Task: estimate the r2SCAN+rVV10 result for rhombohedral K<sub>4</sub>ScNp<sub>3</sub>Se<sub>8</sub> [R-3m].
Answer: average K Bader charge 0.80 e, average Sc Bader charge 1.83 e, average Np Bader charge 1.79 e and average Se Bader charge -1.30 e

Q: What does r²SCAN give for tetragonal Ba<sub>6</sub>Zn<sub>6</sub>HfS<sub>14</sub> [I4/mcm]?
A: The average Ba Bader charge is 1.53 e, the average Zn Bader charge is 0.93 e, the average Hf Bader charge is 2.25 e and the average S Bader charge is -1.21 e.

Task: estimate the r2SCAN+rVV10 result for orthorhombic C<sub>7</sub>H<sub>9</sub>NO<sub>3</sub> [P2<sub>1</sub>2<sub>1</sub>2<sub>1</sub>].
Answer: average C Bader charge 0.17 e, average H Bader charge 0.07 e, average O Bader charge -0.74 e and average N Bader charge 0.37 e

Task: estimate the r²SCAN result for rhombohedral Mg<sub>3</sub>WO<sub>6</sub> [R-3].
Answer: average Mg Bader charge 1.77 e, average W Bader charge 3.18 e and average O Bader charge -1.41 e